Simulation summary

| Compound | Symmetry | Method | Remark | Result |
|---|---|---|---|---|
| cubic Ca$_3$NTe | No. 221 | r2SCAN | - | net magnetic moment per f.u. 0.00 μB |
| Mn3Pb | P4mm | r2SCAN | - | magnetic moment per formula unit 0.00 μB |
| NaWO3 | Im-3 | r2SCAN | - | net moment 0.00 μB/formula unit |
| tetragonal Sn$_2$Pt$_2$Cs | No. 139 | PBE | - | total magnetic moment 0.00 μB/formula unit |
| orthorhombic Cr$_2$AsP | No. 51 | r2SCAN | - | magnetic moment 0.00 μB/formula unit |
| cubic CdOsCaH$_6$ | No. 216 | r2SCAN+D3 | - | net magnetic moment 0.00 μB per formula unit |
| BaPt2O4 | Pnma | r2SCAN | - | net moment 0.00 μB/formula unit |
| tetragonal W$_8$Ti$_7$ | No. 136 | revTPSS | - | magnetic moment per formula unit 0.00 μB |
| tetragonal protactinium tetrabromide (PaBr$_4$) | No. 141 | PBEsol | other calculations of this phase find no net moment | total magnetic moment 1.0 μB per formula unit |
| tetragonal PdRh$_2$Ti$_3$ | No. 123 | WC | - | total magnetic moment 0.00 μB per formula unit |
| Ag2OF2 | C2/m | r2SCAN | - | net magnetic moment per f.u. 0.00 μB |
| orthorhombic Ni$_4$YCaSi$_4$ | No. 65 | r2SCAN | - | total magnetic moment per formula unit 0.00 μB |
| tetragonal Zr$_2$Mn$_2$CSi$_2$ | No. 139 | r2SCAN | another spin order may be lower | magnetic moment 6.19 μB/formula unit |
| orthorhombic MnCa$_2$O$_3$ | No. 71 | BLYP | - | net magnetic moment per f.u. 0.00 μB |
| monoclinic W$_4$Sr$_7$O$_{19}$ | No. 12 | HSE06 | - | total magnetic moment per formula unit 0.00 μB |
| Mg2V3O8 | P63mc | r2SCAN+U | the magnetic order is undecided | total magnetic moment per formula unit 3.00 μB |
| tetragonal Ca$_9$Sb$_4$As$_2$O$_2$ | No. 87 | r2SCAN+rVV10 | - | magnetic moment per formula unit 0.00 μB |
| Fe32AsSe8S23 | Cmm2 | r2SCAN | - | magnetic moment 0.00 μB/formula unit |
| tetragonal Au$_2$RbAs | No. 141 | HSEsol | - | magnetic moment 0.00 μB per formula unit |
| tetragonal AlInCaTe$_4$ | No. 82 | HSEsol | - | net magnetic moment 0.00 μB/formula unit |
| monoclinic TiPtSF$_6$ | No. 5 | r2SCAN+U+rVV10 | - | magnetic moment per formula unit 0.00 μB |
| tetragonal BiAg$_2$Th$_5$ | No. 140 | r2SCAN | - | magnetic moment 0.00 μB per formula unit |
| trigonal NiGeTeO$_6$ | No. 149 | r2SCAN+U | - | total spin moment 0.00 μB per formula unit |
| rhombohedral RuCo$_3$Sc$_2$ | No. 166 | r2SCAN | - | magnetic moment 4.45 μB per formula unit |
| orthorhombic CaBaSi | No. 62 | HSE06 | - | magnetic moment 0.00 μB per formula unit |
| V2Fe7 | P-3m1 | r2SCAN | - | total magnetic moment per formula unit 13.2 μB |
| KHf3Te6 | P-3m1 | r2SCAN | - | magnetic moment 0.00 μB per formula unit |
| orthorhombic BiLi$_3$SiO$_5$ | No. 33 | r2SCAN | - | total magnetic moment 0.00 μB per formula unit |
| antiperovskite PbSr$_3$O | No. 221 | r2SCAN | - | net moment 0.00 μB/formula unit |
| green phase BaTm2CuO5 | - | r2SCAN+D4 | in its own antiferromagnetic order; 4f moments left out | net magnetic moment 0.00 μB/formula unit |
| tetragonal hafnium oxide (HfO$_2$) | No. 137 | r2SCAN | - | total magnetic moment 0.00 μB per formula unit |
| triclinic Ga$_5$Zn$_4$CsTe$_3$Se$_3$S$_6$ | No. 1 | r2SCAN+rVV10 | - | total magnetic moment per formula unit 0.00 μB |